First-principles data

When holes in InGaO2 (space group R-3m) is calculated with r2SCAN with spin–orbit coupling (remark: The undoped crystal's own electrons and holes change the coefficient by 10 μV/K or more up to 10¹⁹ per cm³ at 300 K, up to 10²⁰ at 600 K and up to 10²⁰ at 900 K, and the second set's often at heavier doping and lower temperature too. Those values hang on the overlap, and on giving electrons and holes the same relaxation time. r2SCAN can close a real gap. HSE06 gives these bands a gap of 0.05 eV), the thermopower S with 1e+18 carriers/cm³ at room temperature is 43 uV/K, the thermopower S with 1e+19 carriers/cm³ at room temperature is 46 uV/K and the thermopower S with 1e+20 carriers/cm³ at room temperature is 33 uV/K. When an oxygen vacancy (VO) in Bi₂Al₄O₉ (space group Pbam) (4g site at (0.14, 0.07, 0)) is calculated with HSE06 (remark: further charges may be stable), the ε(+2/+1) − E_v is 2.47 eV, the E_c − ε(+2/+1) is 1.62 eV, the ε(+1/0) − E_v is 2.64 eV and the donor ionization energy (+1/0) is 1.46 eV. We ran r2SCAN+rVV10 on C₄N₄Te (space group P2₁2₁2₁) and found that its average net Bader charge per C atom is 0.88 e, its average net Bader charge per N atom is -1.24 e and its average net Bader charge per Te atom is 1.42 e. When Tl₂Cu₃Br₈ (space group C2/m) is calculated with r2SCAN+U+rVV10, the reflectance at a wavelength of 450 nm is 8 %, the reflectance at a wavelength of 550 nm is 14 %, the reflectance at a wavelength of 633 nm is 29 % and the reflectance at a wavelength of 650 nm is 30 %. When SrCa₂Cl₆ (space group P3̄1m) is calculated with r2SCAN+rVV10, the average net Bader charge per Sr atom is 1.66 e, the average net Bader charge per Ca atom is 1.60 e and the average net Bader charge per Cl atom is -0.81 e. We ran r2SCAN+rVV10 with HSE06 band edges on La on Ca's site in CaAgBi (space group P63mc) (in the growth that favours it most) and found that its E_form (E_F at midgap) is 0.78 eV. When Ba₂CaCu₂ZnO₆ (space group P4/mmm) is calculated with r²SCAN, the c_v at 298 K is 0.421 kJ/(kg K). When amorphous antimony-tellurium-selenium (15 at.% Sb, 10 at.% Te and 75 at.% Se) is calculated with r2SCAN+rVV10 (remark: a learned potential made the glass), the harmonic vibrational heat capacity per unit mass at 500 K is 0.273 kJ/(kg K) and the harmonic vibrational heat capacity per unit mass at 600 K is 0.274 kJ/(kg K). When Fe₅Co₄Pt (space group P4/mmm) (+3.6% [001] uniaxial strain) is calculated with PBEsol, the mean transverse strain ε_trans is -1.469 %. We ran r2SCAN+rVV10 with HSE06 band edges on TaNi₂(110) (I4/mmm) on a Ga₂O₃(0001) (R3̄c) substrate (remark: this method failed a lab check: a barrier's change between two metals on one substrate) and found that its n-type barrier height is 0.655 eV and its p-type barrier height is 3.98 eV. When CrRh₃ (space group Pm3̄m) is calculated with r²SCAN, the one-dimensional rms displacement of Cr atoms at 298 K is 0.064 Å and the one-dimensional rms displacement of Rh atoms at 298 K is 0.057 Å. When the (110) surface of FrAt (space group Pm-3m) (9.9 Å film) is calculated with HSE06, the calculated E_g is 3.2 eV. We ran r²SCAN on amorphous iron-niobium-silver-boron (75.8 at.% Fe, 2 at.% Nb, 0.2 at.% Ag and 22 at.% B) (remark: a learned potential made the glass; this method failed its lab check) and found that its lattice thermal conductivity at room temperature is 0.93 W m-1 K-1. We ran r²SCAN on Hf₆ZnIn₂ (space group P6̄2m) and found that its electronic DOS at the Fermi energy is 0.74 per eV per atom. When K₂Cu₃(SeO₃)₄ (space group P1̄) is calculated with r²SCAN, the shear modulus is 17.2 GPa, the Young's modulus E is 42.8 GPa, the Poisson's coefficient ν is 0.25, the volumetric mass density is 4.18 g/cm^3, the bulk modulus is 23.0 GPa and the universal anisotropy index (5G_V/G_R + K_V/K_R − 6) is 3.0. When AuInSe₂ (space group I4̄2m) (temperature: 300, doping: 20) is calculated with a constant relaxation time in r2SCAN with spin-orbit coupling, the Seebeck coefficient at room temperature and an electron concentration of 10²⁰ cm⁻³ in the constant relaxation time approximation is -64 uV/K and the CRTA Seebeck coefficient α at a p-type carrier density of 10²⁰ cm⁻³ and 300 K is 215 uV/K.